K2P2O5F2 [C2/c], Cs-for-K substitution, 1 in 8; SCAN+rVV10 (remark: doubtful: it includes the strain energy of another functional's geometry); substitution energy 0.25 eV
full-Heusler FeCo2Si, Ni-for-Si substitution, 1 in 8; PBEsol; substitution energy 0.96 eV
RuPt [C2/m], Zn substituting for Pt, 1 in 18; BEEF-vdW (remark: doubtful: it includes the strain energy of another functional's geometry); substitution energy -0.66 eV
Pd3In7 [Im-3m], Sb substituting for Pd, 1 in 12; HSE06 (remark: doubtful); substitution energy 2.89 eV
Hf3GeO8 [I-42m], Lu-for-Hf substitution (8-fold site), 1 in 12; PBEsol; substitution energy 2.41 eV
Ru2B3 [P63/mmc], Nb substituting for Ru, 1 in 16; BEEF-vdW (remark: doubtful: it includes the strain energy of another functional's geometry); substitution energy 0.31 eV
LaCN2F [Cmcm], Lu substituting for La, 1 in 6; PBEsol; substitution energy 0.69 eV
Cu2Pt9Ta [P4/mmm], Mo-for-Ta substitution, 1 in 4; HSE06; substitution energy 2.40 eV
monoclinic Cu2SiS3, Sn-for-Si substitution, 1 in 6; r²SCAN+SOC (remark: doubtful: it includes the strain energy of another functional's geometry); substitution energy 0.96 eV
ε-Ti2N [P42/mnm], In-for-Ti substitution, 1 in 16; vdW-DF3-opt1 (remark: doubtful: it includes the strain energy of another functional's geometry); substitution energy 3.84 eV
TiNb3Co7Cu [R3m], Ag substituting for Cu, 1 in 4; r2SCAN; substitution energy 1.57 eV
Al8Cu2IrRu [C222], Ga-for-Al substitution (next to 11 Al, 2 Cu, 1 Ir and 1 Ru), 1 in 24; PBEsol; substitution energy 0.24 eV
Au2Nb [P6/mmm], Zn-for-Au substitution, 1 in 18; r²SCAN+SOC (remark: doubtful: it includes the strain energy of another functional's geometry); substitution energy 0.00 eV
NaGaGeO4 [I-4], Sn substituting for Ga, 1 in 5; PBEsol+D3(BJ) (remark: doubtful: it includes the strain energy of another functional's geometry); substitution energy 2.56 eV
Ti3Mo3Ru7 [R3m], Hf substituting for Mo (next to 4 Mo and 12 Ru), 1 in 12; PET-OMAD-S (machine-learned potential); substitution energy -2.06 eV
In6N2P3Sb [Pm], Te-for-P substitution (site 2 of 3), 1 in 6; HSE06 (remark: doubtful: it includes the strain energy of another functional's geometry); substitution energy 0.29 eV
L12 PtNi3 [Pm-3m], Be substituting for Ni, 1 in 24; r2SCAN; substitution energy -0.66 eV
MnCaCsCl6 [C2], I-for-Cl substitution (site 1 of 3), 1 in 18; PBEsol; substitution energy 0.86 eV
PdMg2Sr [Cmcm], Ba-for-Sr substitution, 1 in 8; PBEsol; substitution energy 0.11 eV
PtIr3Ge4 [Pm], Sb-for-Ge substitution (next to 4 Ir and 2 Pt), 1 in 16; r²SCAN+SOC (remark: doubtful: it includes the strain energy of another functional's geometry); substitution energy 0.35 eV
monoclinic NbTe2 [C2/m], Au substituting for Nb (site 2 of 2), 1 in 9; PBEsol; substitution energy 1.91 eV
NiMo2Ti3 [P4/mmm], Ta-for-Mo substitution, 1 in 8; PBEsol; substitution energy 0.42 eV
Zn3STe2 [C222], Ag-for-Zn substitution (next to 4 Te), 1 in 12; PBEsol; substitution energy 1.00 eV
TiHfGe2O8 [Cm], F-for-O substitution (site 4 of 8), 1 in 24; PBEsol; substitution energy 0.35 eV